First-principles data

compound, symmetry, theory, remark, result
AgCuSe2, C2/m, r2SCAN, -, total spin moment 0.00 μB/formula unit
lead magnesium fluoride (PbMg2F6), P4/mmm, r2SCAN, -, total magnetic moment 0.00 μB per formula unit
Hf2CN, R-3m, PBEsol, -, magnetic moment per formula unit 0.00 μB
radium scandium niobium oxide (Ra2ScNbO6), Cmm2, r2SCAN, -, net magnetic moment 0.00 μB/formula unit
Ni3In2, Pmma, r2SCAN, -, magnetic moment 0.00 μB per formula unit
TiRhSbO6, P312, r2SCAN, -, net magnetic moment 0.00 μB per formula unit
nickel vanadium sulfide (NiV2S4), P-3m1, r2SCAN+U+rVV10, -, total spin moment 0.00 μB/formula unit
intermetallic CeNi4Cd, F-43m, r2SCAN, the magnetic order is undecided, net moment per formula unit 0.1 μB
lutetium manganese titanium oxide (Lu2MnTiO6), P21/c, r2SCAN+U, -, total spin moment 0.00 μB per formula unit
Ti4MoCu3, P4/mmm, MS1, other calculations of this phase find no net moment, magnetic moment 2.31 μB/formula unit
strontium neodymium gallium oxide (SrNd2Ga2O7), P42/mnm, r2SCAN, 4f moments left out, net magnetic moment 0.00 μB per formula unit
V2PdPtGe2, Pmc21, HSE06, not the ground state, total spin moment 4.09 μB per formula unit
Y3IrGa3Ge2, P-62m, r2SCAN, -, net moment 0.00 μB/formula unit
intermetallic VNiIrPt, Pmmm, MS-B86bl, another spin order may be lower, total spin moment 1.10 μB/formula unit
BaHF, Pnma, r2SCAN, -, net moment 0.00 μB/formula unit
strontium zinc iron oxide (Sr3ZnFe2O6), P4/mmm, PBE, another spin order may be lower, total spin moment 6.49 μB/formula unit